{"formula": "tetragonal Mg14AgAl", "sg": "No. 123", "xc": "DFT-r2SCAN", "bulk modulus [GPa]": 44}
{"formula": "monoclinic LiAmW2O8", "sg": "No. 13", "xc": "r2SCAN shifted to the HSE06 gap", "refractive index at 589 nm (along b)": 2.04, "refractive index at 589 nm (nearly perpendicular to the bc plane)": 2.05, "refractive index at 589 nm (at 4° from c)": 2.18}
{"formula": "monoclinic MgNiP4O12", "sg": "No. 15", "xc": "r2SCAN+U", "electron density of states mass [m_e]": 28, "effective density of conduction states at 300 K [per cm³]": 3.8e+21, "distance to the next conduction band of its spin [eV]": 0.15, "hole mass [m_e]": 5.2, "hole density of states mass [m_e]": 12, "effective density of valence states at 300 K [per cm³]": 1e+21}
{"formula": "hexagonal Cr4ZnC2As", "sg": "No. 187", "xc": "DFT-r2SCAN", "bulk modulus [GPa]": 133}
{"formula": "tetragonal V2CrMn", "sg": "No. 123", "xc": "r2SCAN + SOC", "spin magnetisation [T]": 0.15}
{"formula": "cubic AgCu6O8", "sg": "No. 225", "xc": "DFT-r2SCAN", "volume [Å³ per atom]": 13}
{"formula": "Pmn21 Cu3AsS4(010) on P63/mmc GaS(0001)", "xc": "r2SCAN+rVV10", "work of separation [J/m²]": 0.26, "shortest distance across [Å]": 2.56, "interface dipole [eV]": 0.62}
{"formula": "monoclinic cadmium tetraphosphide", "sg": "No. 14", "xc": "r2SCAN shifted to the HSE06 gap", "calculated onset above band gap [eV]": 0.32, "onset of direct absorption at 10 per μm [eV]": 2.33, "direct absorption at 589 nm [per μm]": 7.1, "efficiency of an ideal solar cell 0.5 μm thick by direct absorption [%]": 22.7}
{"formula": "Mg7ReP4N12", "sg": "P1", "case": "middle pair", "xc": "PBEsol0", "remark": "doubtful: it includes the strain energy of another functional's geometry", "interaction energy of the pair (negative for attraction) [eV]": -2.267}
{"formula": "orthorhombic BaGa", "sg": "No. 62", "xc": "DFT-r2SCAN", "electrons per atom (filled shells, Ba 5p)": 5.9, "band centre from the Fermi level (filled shells, Ba 5p) [eV]": -14.13, "electrons per atom (filled shells, Ga 4s)": 1.3, "band centre from the Fermi level (filled shells, Ga 4s) [eV]": -5.90, "electrons per atom (filled shells, Ga 4p)": 2.8, "band centre from the Fermi level (filled shells, Ga 4p) [eV]": -1.68}
{"formula": "monoclinic La5Pd5Zn2", "sg": "No. 12", "xc": "DFT-r2SCAN", "interband ε2 (0.5 eV)": 84, "interband ε2 (0.75 eV)": 54, "interband ε2 (1 eV)": 34, "interband ε2 (1.25 eV)": 27, "interband ε2 (1.5 eV)": 21, "interband ε2 (2 eV)": 14}
{"formula": "orthorhombic SrCaMgAs2", "sg": "No. 36", "xc": "r2SCAN+rVV10 shifted to the HSE06 gap", "refractive index at long wavelengths": 2.78, "electronic permittivity": 7.73, "refractive index at 589 nm": 3.23, "birefringence at long wavelengths": 0.026, "birefringence at 589 nm": 0.016, "onset of direct absorption at 1 per μm [eV]": 2.10}
{"formula": "tetragonal TiTa2NbC4(100)", "sg": "No. 119", "case": "thickness t = 11.0 Å", "xc": "mBEEF", "density of states within about 0.2 eV of the Fermi level [states/eV per atom]": 0.407}
{"formula": "monoclinic Ca2PtIrO6", "sg": "No. 12", "xc": "DFT-r2SCAN", "energy above hull [meV/atom]": 5, "cohesive energy [eV/atom]": 5.25, "density [g/cm³]": 8.23, "formation energy with spin-orbit coupling [eV/atom]": -1.867, "cohesive energy with spin-orbit coupling [eV/atom]": 5.14}
{"formula": "orthorhombic disodium tellurate", "sg": "No. 60", "xc": "DFT-r2SCAN", "distance to the next valence band [eV]": 0.00}
{"formula": "Pt2HgCd", "sg": "I4/mmm", "xc": "DFT-r2SCAN", "net magnetic moment [μB per atom]": 0.0}
{"formula": "monoclinic Ni5Pt3Sn8", "sg": "No. 12", "xc": "DFT-r2SCAN", "formation energy [eV per atom]": -0.4}
{"formula": "vertical MoTeSe/PtSe2 heterostructure of monolayers", "xc": "r2SCAN+rVV10 with HSE06 band edges", "remark": "this method failed a lab check: barrier for holes", "hole barrier from the lower sheet into the upper [eV]": -0.062}
{"formula": "orthorhombic ordered TiI0.5Br1.5", "sg": "No. 31", "xc": "r2SCAN+U+rVV10 shifted to the HSE06 gap", "refractive index at long wavelengths": 2.02, "electronic permittivity": 4.09, "refractive index at 589 nm": 2.11, "birefringence at long wavelengths": 0.102, "birefringence at 589 nm": 0.168, "onset of direct absorption at 1 per μm [eV]": 2.68}
{"formula": "tetragonal ZrV2Ga4", "sg": "No. 139", "xc": "DFT-r2SCAN", "remark": "The state that began with all its spins parallel has lost its moments, and lies 106 meV per spin above this order in r2SCAN, which is far less than parallel spins do in the model. So its spins don't follow the model, and none of these values can be relied on", "Neel temperature [K]": 1000, "mean field temperature [K]": 1450, "Curie Weiss temperature [K]": -707, "magnon bandwidth [meV]": 991, "slowest magnon speed [km/s]": 200}
{"formula": "monoclinic Mn2Hg3Se2Te3", "sg": "No. 12", "xc": "DFT (LDA)", "net magnetic moment [μB per atom]": 0.6}
{"formula": "monolayer α-In2Se3 (tetrahedral In down) on Nb(110)", "xc": "r2SCAN+rVV10", "remark": "the sheet didn't stay whole", "unrelaxed work of separation [J/m²]": 5.122, "spacing [Å]": 1.947, "work function of the contact [eV]": 4.702, "change of vacuum level on adding the sheet [eV]": 0.395}
{"formula": "hexagonal Zr5Pb3Se", "sg": "No. 193", "xc": "DFT-r2SCAN", "permittivity at 633 nm (ε1)": 5.2, "permittivity at 633 nm (ε2)": 18}
{"formula": "antifluorite Mg2Sn", "sg": "Fm-3m", "case": "C on Sn's site, in the growth that favours it most", "xc": "r2SCAN with HSE06 band edges", "formation energy with Fermi level in mid gap [eV]": 2.46}